[r2SCAN+U+rVV10] V2CrCl6 [#2]: in-plane me* = 12 m₀, electron DOS effective mass = 11 m₀, conduction-band effective DOS at room temperature = 8.6e+20 cm^-3, gap to the next-higher conduction band in the same spin channel = 1.31 eV, hole effective mass mh* = 5.1 m₀, in-plane hole mass = 5.7 m₀
[DFT (r2SCAN)] La2NiN [Cmcm]: number of electrons in occupied 5d states per La atom = 1.9, occupied La 5d band center relative to the Fermi level = -2.28 eV, number of electrons in occupied 4f states per La atom = 0.2, occupied La 4f band center relative to the Fermi level = -2.10 eV, number of electrons in occupied 3d states per Ni atom = 8.9, occupied Ni 3d band center relative to the Fermi level = -1.95 eV